Calculated properties

- In4B3P7 in Imm2: PET-OMat-S (machine-learned potential) cell volume (28 atoms) 531.1 Å³, volume per atom 18.97 Å³
- CdSc2Se4 in I-4: DFT-LDA unit cell volume 380.0 Å³, number of formula units Z 2
- MgCdGe2P4 in I-4: DFT-LDA cell volume V 342.8 Å³, number of formula units Z 2
- Ni2CuIn in P4/mmm: SCAN volume of the conventional unit cell 50.87 Å³, number of formula units Z 1
- MgAlH4(BH4) in P2: r²SCAN+rVV10 volume of the unit cell 98.12 Å³, number of formula units Z 1, volume per atom 8.920 Å³
- Rb4N5S2(N3) in Pmm2: r²SCAN+rVV10 volume of the conventional unit cell 317.9 Å³, number of formula units Z 1, volume per atom 22.71 Å³
- Pb2InNbO6 in Amm2: HSE volume of the unit cell (Z = 2) 291.4 Å³, volume per atom 14.57 Å³
- LaMnAlO4 in P21/c: r²SCAN+U cell volume V (Z = 4) 398.7 Å³
- Sr2Pd4Sn3Bi in P-4m2: r²SCAN volume of the unit cell 239.5 Å³, number of atoms in the cell 10, volume per atom 23.95 Å³
- BeZnSn2As4 in I-4: PET-OMat-S+D3(BJ) (machine-learned potential) cell volume (16 atoms) 375.6 Å³
- hausmannite (Mn3O4): vdW-DF3-opt2 unit cell volume 306.3 Å³, number of formula units Z 4
- InAl3As4 in P-43m: BEEF-vdW unit-cell volume 201.0 Å³, number of formula units Z 1, volume per atom 25.12 Å³
- HgBe4S5 in I-4: GGA-PBEsol unit cell volume (Z = 2) 318.4 Å³
- Co3ZnSi5 in P3m1: PET-OMAD-S (machine-learned potential) unit cell volume 115.3 Å³, number of formula units Z 1
- rock-salt CaSe in Fm-3m: WC unit cell volume 202.5 Å³, number of formula units Z 4, volume per atom 25.31 Å³
- Al3PSb2 in P3m1: r²SCAN cell volume (Z = 1) 157.8 Å³, volume per atom 26.30 Å³